crystal & space group & functional & unit cell volume [Å³] & number of formula units Z \\
\hline
NbGaO$_4$ & #12 & optPBE-vdW & 309.2 & 4 \\